With r²SCAN+SOC, we obtain for L10 AuCu (P4/mmm, tetragonal) a volume of the unit cell (Z = 1) of 28.88 Å³ and a volume per atom of 14.44 Å³.

Calculations on rock-salt HfC (Fm-3m) with LAK yield a volume of the conventional unit cell of 101.9 Å³, a number of formula units Z of 4 and a volume per atom of 12.74 Å³.

Calculations on TlSO₂Br (Pmmn, orthorhombic) with r²SCAN+rVV10 yield a volume of the conventional unit cell (Z = 2) of 226.1 Å³.

Calculations on CuV₄Te₄ (I4/m, tetragonal) with PBEsol yield a unit cell volume (18 atoms) of 361.3 Å³.